Compound & Symmetry & Theory & Log moment slope with log volume & Hydrostatic bulk modulus [GPa] \\
\hline
CrFe2Pt & P4/mmm & r2SCAN & 0.76 & 175 \\
orthorhombic SrLaAl & Cmcm & r2SCAN & 0.15 & 22.1 \\
monoclinic Ca$_8$Ga$_2$Sn & C2/m & r2SCAN & 1.24 & 26.5 \\
orthorhombic CrNiAl$_{12}$ & Amm2 & r2SCAN & 10.3 & 103 \\